Simulation summary

formula & symmetry & method & remark & result \\
\hline
CsAlTe2 & C2 & r2SCAN & doubtful & unit cell volume 740.5 Å³; number of formula units Z 4 \\
Sc5MgAg6 & Immm & r2SCAN & - & unit cell volume 471.4 Å³; number of atoms in the cell 24 \\
CdSbI & P2_1/m & rVV10 & - & volume of the unit cell 236.0 Å³; number of formula units Z 2 \\
SrGaB2S6 & R-3 & SevenNet-0 (machine-learned potential) & - & volume of the unit cell (hexagonal axes, 30 atoms) 659.1 Å³ \\
In2Ga2STe3 & Pm & PET-MAD-S 1.6+D3(BJ) (machine-learned potential) & - & unit cell volume 245.0 Å³; number of formula units Z 1; volume per atom 30.62 Å³ \\
Na3PaNb2N6 & C2/m & r2SCAN & - & volume of the unit cell 313.9 Å³; number of formula units Z 2 \\
BaLa4Ti4O15 & P-3c1 & r2SCAN & - & unit cell volume (Z = 2) 595.7 Å³; volume per atom 12.41 Å³ \\
YbSb2O4Br & P4/mmm & PBEsol & - & unit-cell volume 123.4 Å³; number of atoms in the cell 8 \\
YZrF7 & P2_1 & r2SCAN & - & unit-cell volume (18 atoms) 278.6 Å³ \\
Sr3MgIn2 & P4/mmm & r2SCAN & - & unit cell volume (Z = 1) 207.0 Å³ \\
ScAlN2 & Pna2_1 & MACE-MPA-0+D3(BJ) (machine-learned potential) & - & conventional cell volume 191.7 Å³; number of atoms in the cell 16; volume per atom 11.98 Å³ \\
Ta2VN3 & P6_3/mmc & BEEF-vdW & - & unit cell volume (Z = 2) 123.5 Å³ \\
ZrO2 & Pca21 & PBEsol & - & unit cell volume (12 atoms) 134.8 Å³ \\
YScO3 & R-3 & HSE06+D3 & - & cell volume (hexagonal axes) 380.1 Å³; number of atoms in the cell 30 \\
Zr4O7F & P-43m & r2SCAN & - & unit cell volume (Z = 1) 134.6 Å³ \\
AlGaZnO4 & R3m & PET-MAD-S 1.6 (machine-learned potential) & - & conventional cell volume (hexagonal axes, Z = 3) 216.0 Å³ \\
Mg2ZnSnSe4 & I-42m & SCAN+rVV10 & - & cell volume (16 atoms) 437.9 Å³ \\
Pb2ZrNbO6 & I4mm & MACE-MPA-0 (machine-learned potential) & - & volume of the unit cell 295.7 Å³; number of formula units Z 2; volume per atom 14.78 Å³ \\
SrCo3O6 & Cm & r2SCAN+U & - & unit cell volume (20 atoms) 240.0 Å³ \\
Ta5NbAs2P4 & Cm & MACE-MPA-0 (machine-learned potential) & - & unit cell volume (Z = 2) 387.4 Å³; volume per atom 16.14 Å³ \\
Ba3Sr3O2S4 & Cm & BEEF-vdW & - & conventional cell volume (24 atoms) 651.7 Å³ \\
Hf3VO8 & Cmmm & CHGNet 0.3.0 (machine-learned potential) & - & volume of the unit cell 255.6 Å³; number of formula units Z 2 \\
SnPb2Se3 & P-3m1 & HSE06 & - & volume of the unit cell (6 atoms) 172.1 Å³ \\
BaPdAg2 & R-3m & LDA & - & conventional cell volume (hexagonal axes, 12 atoms) 289.8 Å³; volume per atom 24.15 Å³ \\
Al3GaAs4 & Pm-3m & SCAN & - & volume of the conventional unit cell 146.6 Å³; number of atoms in the cell 8 \\
CuZnPu2O8 & Cmmm & r2SCAN & - & cell volume (Z = 2) 291.1 Å³ \\
Hf3Ga2 & P4/mbm & HSE06 & - & cell volume V 193.8 Å³; number of atoms in the cell 10 \\
Sc6As3Sb2Bi & C2/m & PBEsol & - & unit cell volume 535.8 Å³; number of formula units Z 2; volume per atom 22.33 Å³ \\
Eu3Y4Rh4Te5 & R-3m & PBE & - & unit-cell volume (hexagonal axes) 1336 Å³; number of formula units Z 3 \\
Ti2Rh2Co2ZnAl & P-4m2 & r2SCAN & - & volume of the conventional unit cell (8 atoms) 103.9 Å³ \\
C15 YNi2 & - & AM05 & - & unit cell volume (24 atoms) 353.0 Å³ \\
Ta2TiMo9 & Immm & HSE06 & - & unit cell volume 378.5 Å³; number of formula units Z 2; volume per atom 15.77 Å³ \\